Computed values

| formula | symmetry | method | remark | result |
|---|---|---|---|---|
| hexagonal KPuO$_{2}$(CO$_{3}$) | P6$_{3}$/mmc | r2SCAN | - | magnetic moment 0.00 μB per formula unit |
| tetragonal Cu$_{3}$In$_{2}$Ga$_{3}$P$_{2}$S$_{6}$ | I-42m | r²SCAN+rVV10 | - | magnetic moment 0.00 μB/formula unit |
| orthorhombic SnO (tin monoxide) | Pmn2$_{1}$ | r²SCAN+rVV10 | - | total magnetic moment 0.00 μB per formula unit |
| tetragonal CsAlS$_{2}$ | I4/mcm | r2SCAN | - | magnetic moment 0.00 μB per formula unit |
| tetragonal CaSO$_{4}$ (calcium sulfate) | I-42m | HSE06 | - | total spin moment 0.00 μB per formula unit |
| cubic Cs$_{2}$InCrI$_{6}$ | Fm-3m | r2SCAN | not the ground state | magnetic moment 3.0 μB/formula unit |
| orthorhombic YNiSi | Pnma | r2SCAN | - | magnetic moment 0.00 μB per formula unit |
| monoclinic AgCuFeO$_{4}$ | C2/m | r²SCAN+U | - | total magnetic moment per formula unit 0.00 μB |
| TlMnO(PO4) | Pnma | r²SCAN+U | - | magnetic moment per formula unit 0.00 μB |
| cubic SrCaIr$_{4}$ | F-43m | r2SCAN | - | total magnetic moment 0.94 μB per formula unit |
| tetragonal Tb$_{2}$BiO$_{2}$ | I4/mmm | BEEF-vdW | another spin order may be lower | total spin moment per formula unit 11.86 μB |
| UCrC2 | Pnma | r2SCAN | - | total spin moment 0.00 μB per formula unit |
| hexagonal NbCoAg | P6$_{3}$/mmc | r²SCAN+SOC | another spin order may be lower | magnetic moment 1.26 μB/formula unit |
| cubic Cs$_{2}$MgSnCl$_{6}$ | Fm-3m | r2SCAN | - | net magnetic moment 0.00 μB/formula unit |
| tetragonal Ge$_{2}$Si | P4$_{2}$/ncm | r2SCAN | - | net moment 0.00 μB/formula unit |
| tetragonal Ca$_{2}$MnZnO$_{6}$ | P4/mmm | PBEsol | another spin order may be lower | total spin moment 1.99 μB per formula unit |
| GdBr2I | Cmcm | r2SCAN | another spin order may be lower | magnetic moment 7.0 μB/formula unit |
| double perovskite Ba₂CoMoO₆ | - | HSE06 | other calculations of this phase find no net moment | total spin moment 3.0 μB per formula unit |
| rhombohedral SrAg$_{4}$Sb$_{2}$ | R-3m | vdW-DF-cx | - | total spin moment 0.00 μB/formula unit |
| tetragonal Zr$_{2}$IrCo | P4/mmm | WC | another spin order may be lower | magnetic moment 1.25 μB per formula unit |
| rhombohedral WCo$_{3}$ | R-3m | r2SCAN | another spin order may be lower | total magnetic moment 1.43 μB per formula unit |
| trigonal TiCrAs$_{2}$ | P-3m1 | r2SCAN | - | magnetic moment per formula unit 0.00 μB |
| Cu2SnBr6 | R-3 | vdW-DF3-opt2 | - | magnetic moment per formula unit 0.00 μB |
| tetragonal LiCu$_{3}$O$_{3}$ | P4/mmm | r2SCAN | - | net moment 0.00 μB/formula unit |
| monoclinic Li$_{5}$CuO$_{4}$ | C2/m | r2SCAN | - | total spin moment 0.00 μB per formula unit |
| rhombohedral CdNiC$_{2}$O$_{6}$ | R-3 | PBEsol | another spin order may be lower | total spin moment 2.0 μB per formula unit |
| YMn₆Si₄Ge₂ | P6/mmm | PBE | another spin order may be lower | total magnetic moment 11.15 μB per formula unit |
| Na2BeF4 | R3 | r²SCAN+rVV10 | - | net moment 0.00 μB/formula unit |
| BeSi3B21P3 | Pm | r2SCAN | - | magnetic moment per formula unit 0.00 μB |
| hexagonal W$_{3}$Ni$_{3}$B$_{2}$ | P-62m | r2SCAN | - | net magnetic moment 0.00 μB/formula unit |
| tetragonal SrBiS$_{2}$F | P4/nmm | r²SCAN+rVV10 | - | total spin moment 0.00 μB per formula unit |
| cubic Co$_{6}$BPb$_{2}$ | Fm-3m | LDA | another spin order may be lower | total spin moment per formula unit 3.17 μB |